First-principles data

We ran r2SCAN on Ni4Pt2Ge [P1] and found that its theoretical VBM–CBM gap is 0.00 eV.
When C6H14Cl2MnN2O4 [P2_1] is calculated with r²SCAN+rVV10, the effective electron mass at 12° to the [10−1] direction is 9.6 m0 and the effective electron mass at 3° to the [101] direction is 18 m0.
We ran r²SCAN with HSE06 band edges on S on Zn's site in ZnSc2S4 [Fd-3m] (remark: further charges may be stable) and found that its spectral width of the emission at T = 300 K (e⁻ capture, initial q = +1) is 0.43 eV.
When Al2Te5 [I4/m] is calculated with r²SCAN+rVV10 shifted to the HSE06 gap, the no(589 nm) is 5.63 and the real part of the refractive index for E ∥ c at 589 nm is 3.13.
When SrNi2IrGa4 [R-3m] is calculated with r2SCAN, the Ni 3d orbital occupancy per atom is 8.9, the barycentre of the filled part of the Ni 3d band referenced to the Fermi energy is -1.91 eV, the Ir 5d orbital occupancy per atom is 8.1, the barycentre of the filled part of the Ir 5d band referenced to the Fermi energy is -3.32 eV, the Ga 4s orbital occupancy per atom is 1.2 and the barycentre of the filled part of the Ga 4s band referenced to the Fermi energy is -6.72 eV.
We ran r²SCAN+rVV10 with dielectric-dependent hybrid r²SCAN band edges on the cubic AlP(110)/cubic CuBr(110) heterojunction (remark: not checked against measurements) and found that its valence band step from CuBr to AlP is -0.05 eV and its conduction band step from CuBr to AlP is -0.18 eV.
When Y4PdAu3 [Pmm2] is calculated with r2SCAN, the imaginary part of the dielectric constant due to interband transitions at 0.5 eV is 70, the imaginary part of the dielectric constant due to interband transitions at 0.75 eV is 57, the imaginary part of the dielectric constant due to interband transitions at 1 eV is 39, the imaginary part of the dielectric constant due to interband transitions at 1.25 eV is 29, the imaginary part of the dielectric constant due to interband transitions at 1.5 eV is 20 and the imaginary part of the dielectric constant due to interband transitions at 2 eV is 11.
When ErCuPb [P6_3mc] is calculated with r2SCAN, the stiffness coefficient c11 is 154 GPa, the stiffness coefficient c12 is 63.5 GPa, the stiffness coefficient c13 is 41.2 GPa, the stiffness coefficient c33 is 127 GPa and the stiffness coefficient c44 is 62.2 GPa.